First-principles data

BN (F-43m), -3% uniaxial strain along [110], other dimensions held
functional: PBE+D3(BJ)
strain energy per atom: 16.93 meV per atom
applied uniaxial stress (σ > 0 for tension): -31.30 GPa

InGaN$_2$ (No. 160), +3.6% uniaxial deformation along [0001]
functional: PET-OMat-S (machine-learned potential)
strain energy per atom: 14.51 meV per atom
applied uniaxial stress (σ > 0 for tension): 9.307 GPa

zinc-blende GaAs (F-43m), +2.4% uniaxial strain along [110]
functional: PET-OMAD-S (machine-learned potential)
strain energy per atom: 3.836 meV per atom
applied uniaxial stress (σ > 0 for tension): 2.211 GPa

cubic CdTe, +2.4% uniaxial deformation along [110]
functional: MACE-MPA-0 (machine-learned potential)
strain energy per atom: 2.100 meV per atom
applied uniaxial stress (σ > 0 for tension): 0.762 GPa

c-BAs, uniaxial strain ∥ [001]: +2.4%, transverse dimensions constant
functional: GFN1-xTB (tight binding)
strain energy per atom: 6.668 meV per atom
applied uniaxial stress (σ > 0 for tension): 6.697 GPa

KO$_3$Br (No. 160), under biaxial strain of +3.6% in the (0001) plane
functional: DFT-r2SCAN
strain energy per atom: 5.188 meV per atom
mean in-plane stress σ$_∥$ (positive = tensile): 1.413 GPa

vacancy-ordered double perovskite Cs$_2$TeCl$_6$, -1% uniaxial deformation along [110]
functional: DFT (LDA)
strain energy per atom: 0.260 meV per atom
applied uniaxial stress (σ > 0 for tension): -0.299 GPa

BeZnS$_2$ (No. 156), under biaxial strain of -1.5% in the (0001) plane
functional: PET-MAD-S 1.6 (machine-learned potential)
strain energy per atom: 4.469 meV per atom
mean in-plane stress σ$_∥$ (positive = tensile): -2.879 GPa

antifluorite Na2Se (Fm-3m), +1% biaxial strain in the (001) plane
functional: SevenNet-0 (machine-learned potential)
strain energy per atom: 0.769 meV per atom
mean in-plane stress σ$_∥$ (positive = tensile): 0.447 GPa

delafossite CuAlO$_2$ (No. 166), under biaxial strain of -1% in the (0001) plane
functional: rigid-ion Morse (force field)
strain energy per atom: 2.461 meV per atom
mean in-plane stress σ$_∥$ (positive = tensile): -4.086 GPa

fluorite-type AuGa$_2$, under biaxial strain of +3% in the (001) plane
functional: vdW-DF-C09
remark: doubtful
strain energy per atom: 6.365 meV per atom

AlB$_2$N$_3$ (No. 119), (001) in-plane biaxial strain of +1.6%, no out-of-plane cell relaxation
functional: revPBE
strain energy per atom: 7.459 meV per atom
mean in-plane stress σ$_∥$ (positive = tensile): 10.04 GPa

δ-TiN, uniaxial strain ∥ [001]: +3.6%, transverse dimensions constant
functional: GFN1-xTB (tight binding)
strain energy per atom: 14.33 meV per atom
applied uniaxial stress (σ > 0 for tension): 11.44 GPa

BaSrO$_2$ (No. 166), shear strain of +2.25% between the [0001] and [11$\bar{2}$0] directions
functional: rigid-ion Morse (force field)
strain energy per atom: 1.517 meV per atom
shear stress σ$_s$: 1.149 GPa

body-centered cubic Nb, under biaxial strain of +1.5% in the (001) plane
functional: DFT-PBEsol
remark: doubtful
strain energy per atom: 5.891 meV per atom

TiSi2O6 (C2), -1.6% biaxial strain in the (001) plane
functional: PET-MAD-S 1.6+D3(BJ) (machine-learned potential)
strain energy per atom: 1.420 meV per atom
mean in-plane stress σ$_∥$ (positive = tensile): -1.047 GPa

Pb$_2$SnS$_2$Se (No. 139), under biaxial strain of -0.75% in the (001) plane
functional: SCAN
strain energy per atom: 1.679 meV per atom
mean in-plane stress σ$_∥$ (positive = tensile): -1.159 GPa

SiC (No. 156), under biaxial strain of -1.5% in the (0001) plane
functional: PBE+D3(BJ)
strain energy per atom: 8.692 meV per atom
mean in-plane stress σ$_∥$ (positive = tensile): -8.970 GPa

Sn$_4$Ge$_3$Si$_3$ (No. 160), shear strain of +1.8% between the [11$\bar{2}$0] and [0001] directions
functional: SevenNet-0 (machine-learned potential)
strain energy per atom: 0.192 meV per atom
shear stress σ$_s$: 0.145 GPa

NiSe2 (Pa-3), +3% biaxial strain in the (111) plane, other dimensions held
functional: PET-OMat-S (machine-learned potential)
strain energy per atom: 17.40 meV per atom
mean in-plane stress σ$_∥$ (positive = tensile): 4.994 GPa

MgZnO$_2$ (No. 160), +1.5% uniaxial deformation along [11$\bar{2}$0]
functional: PET-OMat-S (machine-learned potential)
strain energy per atom: 1.086 meV per atom
applied uniaxial stress (σ > 0 for tension): 1.891 GPa

CaZn2Sb2 (P-3m1), -1.5% biaxial strain in the (0001) plane
functional: DFT-r2SCAN
strain energy per atom: 4.430 meV per atom
mean in-plane stress σ$_∥$ (positive = tensile): -1.913 GPa

GeSi$_3$ (No. 156), under biaxial strain of +0.8% in the (0001) plane
functional: Tersoff (force field)
strain energy per atom: 1.693 meV per atom
mean in-plane stress σ$_∥$ (positive = tensile): 1.625 GPa

MgGeN$_2$ (No. 156), under biaxial strain of -0.75% in the (0001) plane
functional: AM05
strain energy per atom: 1.284 meV per atom
mean in-plane stress σ$_∥$ (positive = tensile): -2.299 GPa